First-principles data

* YIrAs in I4₁md, #109: r2SCAN volume of the unit cell 241.0 Å³, number of atoms in the cell 12
* MnV₂N₃ in Cmcm, #63: r2SCAN cell volume (Z = 4) 209.5 Å³